{"compound": "Rb2CuTaSe4", "space_group": "Fddd", "method": "r2SCAN+rVV10 with independent particles and HSE06's gap, at 589 nm", "birefringence at 589 nm, if that lies below the direct gap": 0.233, "refractive index at 589 nm, if that lies below the direct gap": 2.40}
{"compound": "delafossite AlCuO2", "space_group": "R-3m, no. 166", "method": "r2SCAN+rVV10 with independent particles and HSE06's gap, at 589 nm", "birefringence at 589 nm, if that lies below the direct gap": 0.378, "refractive index at 589 nm, if that lies below the direct gap": 2.25}
{"compound": "LiGe2N3", "space_group": "Cmc2_1, no. 36", "method": "r2SCAN+rVV10 with independent particles and HSE06's gap, at 589 nm", "birefringence at 589 nm, if that lies below the direct gap": 0.030, "refractive index at 589 nm, if that lies below the direct gap": 2.17}
{"compound": "β-Si3N4", "method": "r2SCAN+rVV10 with independent particles and HSE06's gap, at 589 nm", "birefringence at 589 nm, if that lies below the direct gap": 0.013, "refractive index at 589 nm, if that lies below the direct gap": 1.98}
{"compound": "Ca3Sn12B10O30", "space_group": "P-1, no. 2", "method": "r2SCAN with independent particles and HSE06's gap, at 589 nm", "birefringence at 589 nm, if that lies below the direct gap": 0.116, "refractive index at 589 nm, if that lies below the direct gap": 1.98}
{"compound": "cubic double perovskite MoCaBa2O6", "method": "r2SCAN+rVV10 with independent particles and HSE06's gap, at 589 nm", "birefringence at 589 nm, if that lies below the direct gap": 0.000, "refractive index at 589 nm, if that lies below the direct gap": 2.23}
{"compound": "AuKS2", "space_group": "P4/mbm, no. 127", "method": "r2SCAN+rVV10 with independent particles and HSE06's gap, at 589 nm", "birefringence at 589 nm, if that lies below the direct gap": 0.925, "refractive index at 589 nm, if that lies below the direct gap": 2.87}
{"compound": "Cs2S2", "space_group": "Immm, no. 71", "method": "r2SCAN+rVV10 with independent particles and HSE06's gap, at 589 nm", "birefringence at 589 nm, if that lies below the direct gap": 0.195, "refractive index at 589 nm, if that lies below the direct gap": 1.85}